Computed values

With r²SCAN, we obtain for Al$_6$Ge in Cmcm a unit cell volume (Z = 4) of 477.7 Å³. Calculations on half-Heusler AuCaBi with SCAN yield a unit cell volume of 321.5 Å³, a number of atoms in the cell of 12 and a volume per atom of 26.79 Å³. With GGA-PBE, we obtain for Pb$_2$HfTiO$_6$ in R3m a unit cell volume (hexagonal axes, 30 atoms) of 409.0 Å³ and a volume per atom of 13.63 Å³. With vdW-DF-C09, we obtain for HfVS$_4$ in P2/m a unit cell volume (6 atoms) of 112.9 Å³. Calculations on stishovite (SiO$_2$) with BKS (force field) yield a unit cell volume (6 atoms) of 45.75 Å³. With MACE-MPA-0 (machine-learned potential), we obtain for Cu$_2$ZnGeTe$_4$ in I$\bar{4}$ a unit cell volume (Z = 2) of 453.7 Å³. With PET-OMat-S (machine-learned potential), we obtain for NbSiC$_2$ in R3m a unit cell volume (hexagonal axes) of 149.6 Å³ and a number of atoms in the cell of 12. Calculations on BaO$_2$ in Immm with r2SCAN+D3(BJ)-ATM yield a unit cell volume (6 atoms) of 108.8 Å³. Calculations on La$_{12}$W$_4$O$_{25}$Cl$_{10}$ in P1 with r2SCAN+rVV10 yield a unit cell volume of 821.6 Å³ and a number of atoms in the cell of 51. With r²SCAN, we obtain for Nb$_2$CuSi$_2$ in P4/mbm a unit cell volume (Z = 2) of 147.3 Å³. Calculations on Hf$_3$Ru$_4$N$_7$ in C2/m with r²SCAN yield a unit cell volume of 297.2 Å³, a number of formula units Z of 2 and a volume per atom of 10.61 Å³. Calculations on CaLa2InC in P4/mmm with r²SCAN yield a unit cell volume (5 atoms) of 138.6 Å³. Calculations on GdMgIn in P6$_3$/mmc with r²SCAN yield a unit cell volume of 152.9 Å³ and a number of atoms in the cell of 6. Calculations on Cs$_2$LiVS$_4$ in Fddd with r²SCAN yield a unit cell volume (64 atoms) of 1970 Å³ and a volume per atom of 30.78 Å³. Calculations on PdPt2NiSi4 in Pm with GGA-PBEsol yield a unit cell volume of 113.0 Å³ and a number of formula units Z of 1. With HSE, we obtain for Zr2AuCu in P4/mmm a unit cell volume (Z = 1) of 74.61 Å³.